Computed values

## Cr2 O12 Ru1 Sr6 (space group No. 2)
r2SCAN + SOC results
spin magnetization μ₀M: 0.08 T

## Li2GeSe3 (space group Imm2)
r²SCAN results
mean atomic volume: 23.5 A^3/atom

## H6 Mg1 Na4 (space group No. 9)
r²SCAN results
hole effective mass along the a axis: 3.6 m₀
hole effective mass along the b axis: 5.2 m₀
hole effective mass perpendicular to the ab plane: 24 m₀

## KGdP2O7 (space group C2)
r²SCAN results
convex hull distance ΔE_hull: 47 meV/atom
crystal binding energy relative to isolated atoms: 5.70 eV atom⁻¹
ρ: 3.95 g/cm^3

## Cd3 K2 Te4 (space group No. 15)
r2SCAN+rVV10 results
shear modulus of elasticity: 9 GPa
elastic modulus (E): 23 GPa

## Ge1 N8 Si2 Sn3 (space group No. 8)
r2SCAN+D3(BJ) results
mean atomic volume: 10.9 A^3/atom

## Ge4 Pd4 Y3 (space group No. 71)
r²SCAN results
mean atomic volume: 18.7 A^3/atom

## PbxSn1−xS (x = 0.873) (space group No. 225), random-alloy phase
r2SCAN+rVV10 results
mean atomic volume: 26.0 A^3/atom

## Ca3Pd6Bi5 (space group Immm)
r²SCAN results
mean atomic volume: 22.8 A^3/atom

## Be2 Na6 O5 (space group No. 136)
r²SCAN results
splitting of the top two valence bands: 0.00 eV

## CaCu5-type LaNi5 (space group No. 191)
r²SCAN results
interband ε2 at 0.5 eV: 73
interband ε2 at 0.75 eV: 46
interband ε2 at 1 eV: 43
interband ε2 at 1.25 eV: 37
interband ε2 at 1.5 eV: 31
interband ε2 at 2 eV: 24

## Y2FeAlC (space group P4/mmm)
r²SCAN results
Y 4d PDOS per atom integrated over occupied states: 2.1
occupied Y 4d band centre relative to EF: -2.22 eV
Fe 3d PDOS per atom integrated over occupied states: 6.6
occupied Fe 3d band centre relative to EF: -2.33 eV
Al 3p PDOS per atom integrated over occupied states: 2.3
occupied Al 3p band centre relative to EF: -1.69 eV

## Al1 O3 Y1 (space group No. 167)
r²SCAN results
averaged Y self-IFC: 213 N/m
averaged Al self-IFC: 348 N/m
averaged O self-IFC: 236 N/m

## (102) Mg2 Si1 Te4 surface (space group No. 82)
r²SCAN results
surface energy σ: 0.38 J m-2

## La7 O24 Sc8 Th1 (space group No. 2), neutral O vacancy (V_O), O-rich chemical potentials
r²SCAN results
formation energy: 6.66 eV

## Ag1 F1 Sr1 Te1 (space group No. 129)
G₀W₀@r2SCAN (with r2SCAN's spin-orbit coupling added) results
theoretical spin-orbit-corrected G0W0 minimum direct gap: 2.45 eV
theoretical minimum direct gap minus fundamental gap from G0W0 with spin-orbit coupling: 0.00 eV